compound  symmetry  functional  result  lab value
cubic Ba2BiMnO6  Fm-3m, #225  r²SCAN+U  energy above hull 52 meV/atom; states at Fermi level 0.09 per eV per atom; unenhanced Sommerfeld coefficient 2.0 mJ/(mol K²); density 7.51 g/cm³; formation energy with spin-orbit coupling -2.211 eV/atom  -
SrAuGa6  P4/mmm  r²SCAN  energy above hull 0.0 meV/atom; cohesive energy 3.17 eV/atom; states at Fermi level 0.29 per eV per atom; unenhanced Sommerfeld coefficient 5.44 mJ/(mol K²); density 7.24 g/cm³; formation energy with spin-orbit coupling -0.400 eV/atom  -
AgTi3S6  R-3  r²SCAN  energy above hull 1 meV/atom; cohesive energy 4.82 eV/atom; states at Fermi level 0.42 per eV per atom; unenhanced Sommerfeld coefficient 9.8 mJ/(mol K²); density 3.76 g/cm³  -
hexagonal Ta4CP2  P-62m, #189  r²SCAN  energy above hull 72 meV/atom; cohesive energy 7.42 eV/atom; states at Fermi level 0.48 per eV per atom; unenhanced Sommerfeld coefficient 7.91 mJ/(mol K²); density 13.23 g/cm³; formation energy with spin-orbit coupling -0.815 eV/atom  -
orthorhombic VNiPd  Pmmm, #47  r²SCAN  energy above hull 49 meV/atom; cohesive energy 4.70 eV/atom; states at Fermi level 0.70 per eV per atom; unenhanced Sommerfeld coefficient 4.98 mJ/(mol K²); density 9.34 g/cm³  -
LaCu2As2O4Te2  C2/m  r²SCAN  energy above hull 79 meV/atom; cohesive energy 4.41 eV/atom; states at Fermi level 0.18 per eV per atom; unenhanced Sommerfeld coefficient 4.7 mJ/(mol K²); density 5.71 g/cm³; formation energy with spin-orbit coupling -1.377 eV/atom  -
SrGa2Al3  C2/m  r²SCAN  energy above hull 77 meV/atom; cohesive energy 3.33 eV/atom; states at Fermi level 0.36 per eV per atom; unenhanced Sommerfeld coefficient 5.16 mJ/(mol K²); density 4.11 g/cm³  -
monoclinic Sc3SiTe2  C2/m, #12  r²SCAN  energy above hull 3 meV/atom; cohesive energy 4.75 eV/atom; states at Fermi level 0.43 per eV per atom; unenhanced Sommerfeld coefficient 6.12 mJ/(mol K²); density 4.84 g/cm³; formation energy with spin-orbit coupling -1.191 eV/atom  -
tetragonal CaPd12Sn3  P4/mmm, #123  r²SCAN  energy above hull 17 meV/atom; cohesive energy 4.32 eV/atom; states at Fermi level 0.39 per eV per atom; unenhanced Sommerfeld coefficient 14.7 mJ/(mol K²); density 10.65 g/cm³; formation energy with spin-orbit coupling -0.496 eV/atom  -
tetragonal Sc5RuGa4  P4/mmm, #123  r²SCAN  energy above hull 20 meV/atom; cohesive energy 4.45 eV/atom; states at Fermi level 0.39 per eV per atom; unenhanced Sommerfeld coefficient 9.1 mJ/(mol K²); density 5.53 g/cm³  -
trigonal Fe2Te  P-3m1, #164  r²SCAN+rVV10  energy above hull 67 meV/atom; cohesive energy 4.12 eV/atom; states at Fermi level 0.45 per eV per atom; unenhanced Sommerfeld coefficient 3.18 mJ/(mol K²); density 6.96 g/cm³; formation energy with spin-orbit coupling 0.004 eV/atom  -
monoclinic BaAsN  C2/m, #12  r²SCAN+rVV10  energy above hull 50 meV/atom; cohesive energy 4.22 eV/atom; states at Fermi level 0.43 per eV per atom; unenhanced Sommerfeld coefficient 3.03 mJ/(mol K²); density 4.75 g/cm³  -
tetragonal Fe2Pd3  I4/mmm, #139  r²SCAN  energy above hull 6 meV/atom; cohesive energy 4.47 eV/atom; states at Fermi level 0.61 per eV per atom; unenhanced Sommerfeld coefficient 7.20 mJ/(mol K²); density 10.25 g/cm³  -
monoclinic ZnAs4  P21/c, #14  r²SCAN  energy above hull 76 meV/atom; cohesive energy 2.65 eV/atom; states at Fermi level 0.03 per eV per atom; unenhanced Sommerfeld coefficient 0.35 mJ/(mol K²); density 5.51 g/cm³  -
monoclinic Ba6RhF  C2/m, #12  r²SCAN+rVV10  energy above hull 83 meV/atom; cohesive energy 3.34 eV/atom; states at Fermi level 0.68 per eV per atom; unenhanced Sommerfeld coefficient 12.88 mJ/(mol K²); density 4.33 g/cm³  -
rhombohedral Cs4IrO6  R-3c, #167  r²SCAN  energy above hull 32 meV/atom; cohesive energy 3.70 eV/atom; states at Fermi level 0.38 per eV per atom; unenhanced Sommerfeld coefficient 9.9 mJ/(mol K²); density 5.57 g/cm³; formation energy with spin-orbit coupling -1.267 eV/atom  -
monoclinic CoVI6  C2/m, #12  r²SCAN+U+rVV10  energy above hull 92 meV/atom; states at Fermi level 0.76 per eV per atom; unenhanced Sommerfeld coefficient 14.32 mJ/(mol K²); density 5.30 g/cm³; formation energy with spin-orbit coupling -0.309 eV/atom  -
tetragonal NbNi5Zn4  P4/mmm, #123  r²SCAN  energy above hull 22 meV/atom; cohesive energy 3.79 eV/atom; states at Fermi level 0.43 per eV per atom; unenhanced Sommerfeld coefficient 10.0 mJ/(mol K²); density 8.92 g/cm³  -
hexagonal Sc5Si3  P63/mcm, #193  r²SCAN  energy above hull 0.0 meV/atom; cohesive energy 5.08 eV/atom; states at Fermi level 0.60 per eV per atom; unenhanced Sommerfeld coefficient 11.36 mJ/(mol K²); density 3.27 g/cm³  density 3.299 g/cm³ (X-ray)
orthorhombic TaRu2P  Pnma, #62  r²SCAN  energy above hull 0.0 meV/atom; cohesive energy 6.65 eV/atom; states at Fermi level 0.30 per eV per atom; unenhanced Sommerfeld coefficient 2.80 mJ/(mol K²); density 12.26 g/cm³; formation energy with spin-orbit coupling -0.666 eV/atom  -
rhombohedral Dy2Fe14Al3  R-3m, #166  r²SCAN  energy above hull 86 meV/atom; states at Fermi level 0.85 per eV per atom; unenhanced Sommerfeld coefficient 38.0 mJ/(mol K²); density 7.37 g/cm³; net moment without 4f moments 34.02 μB per formula unit  -
LaY6Sc  P4/mmm  r²SCAN  energy above hull 66 meV/atom; cohesive energy 4.02 eV/atom; states at Fermi level 1.09 per eV per atom; unenhanced Sommerfeld coefficient 20.56 mJ/(mol K²); density 4.50 g/cm³  -
monoclinic La3CoSn3  C2/m, #12  r²SCAN  energy above hull 84 meV/atom; cohesive energy 4.46 eV/atom; states at Fermi level 0.36 per eV per atom; unenhanced Sommerfeld coefficient 6.02 mJ/(mol K²); density 6.83 g/cm³; formation energy with spin-orbit coupling -0.707 eV/atom  -
LaNiAsN  P4/nmm  r²SCAN  energy above hull 0.0 meV/atom; cohesive energy 5.08 eV/atom; states at Fermi level 0.33 per eV per atom; unenhanced Sommerfeld coefficient 3.12 mJ/(mol K²); density 7.46 g/cm³  -
orthorhombic Hf2Au2Al  Cmmm, #65  r²SCAN  energy above hull 108 meV/atom; cohesive energy 5.13 eV/atom; states at Fermi level 0.58 per eV per atom; unenhanced Sommerfeld coefficient 6.85 mJ/(mol K²); density 13.89 g/cm³; formation energy with spin-orbit coupling -0.532 eV/atom  -
orthorhombic Y2PdCu3  Fmmm, #69  r²SCAN  energy above hull 46 meV/atom; cohesive energy 4.41 eV/atom; states at Fermi level 0.65 per eV per atom; unenhanced Sommerfeld coefficient 9.24 mJ/(mol K²); density 7.03 g/cm³  -
monoclinic Mg6Ir3Zn  C2/m, #12  r²SCAN  energy above hull 84 meV/atom; cohesive energy 3.61 eV/atom; states at Fermi level 0.43 per eV per atom; unenhanced Sommerfeld coefficient 10.2 mJ/(mol K²); density 7.47 g/cm³; formation energy with spin-orbit coupling -0.297 eV/atom  -
monoclinic BiIn2CrS6  P21/m, #11  r²SCAN+rVV10  energy above hull 128 meV/atom; cohesive energy 3.65 eV/atom; states at Fermi level 0.09 per eV per atom; unenhanced Sommerfeld coefficient 2.2 mJ/(mol K²); density 4.85 g/cm³; formation energy with spin-orbit coupling -0.611 eV/atom  -
monoclinic La4PtTe2S  P2/m, #10  r²SCAN+rVV10  energy above hull 29 meV/atom; cohesive energy 5.71 eV/atom; states at Fermi level 0.58 per eV per atom; unenhanced Sommerfeld coefficient 10.96 mJ/(mol K²); density 7.12 g/cm³; formation energy with spin-orbit coupling -1.811 eV/atom  -
monoclinic Ag6F5  C2/m, #12  r²SCAN  energy above hull 19 meV/atom; cohesive energy 3.03 eV/atom; states at Fermi level 0.14 per eV per atom; unenhanced Sommerfeld coefficient 3.6 mJ/(mol K²); density 7.79 g/cm³  -
monoclinic CuCoMnTe3  P21/m, #11  r²SCAN+rVV10  energy above hull 78 meV/atom; cohesive energy 3.56 eV/atom; states at Fermi level 0.30 per eV per atom; unenhanced Sommerfeld coefficient 4.32 mJ/(mol K²); density 6.55 g/cm³; formation energy with spin-orbit coupling -0.211 eV/atom  -
orthorhombic ScHf5Zr2  Fmm2, #42  r²SCAN  energy above hull 18 meV/atom; cohesive energy 5.90 eV/atom; states at Fermi level 0.63 per eV per atom; unenhanced Sommerfeld coefficient 11.84 mJ/(mol K²); density 10.21 g/cm³; formation energy with spin-orbit coupling 0.002 eV/atom  -